Formula, Space group, Case, Method, Result
Sc5Co4Ni, P4/mmm, "(110) surface, ending in Sc5Co4Ni over Sc5Co4Ni", r2SCAN meta-GGA, out-of-plane displacement of outer scandium atoms (positive away from the slab centre) -0.01 Å; out-of-plane displacement of outer cobalt atoms (positive away from the slab centre) -0.14 Å; out-of-plane displacement of outer nickel atoms (positive away from the slab centre) -0.23 Å
GeNb2O6, "R3m, #160", temperature: 300 K, r2SCAN meta-GGA, κ_lat 2.0 W/(m·K); isotopically pure κph 2.1 W/(m·K); κL at 100 nm grain size 1.6 W/(m·K); phonon thermal diffusivity 0.86 mm²/s; isochoric heat capacity per unit volume 2.37 MJ/(m³ K); anharmonic phonon line width in % of frequency (heat-capacity-weighted average) 5.8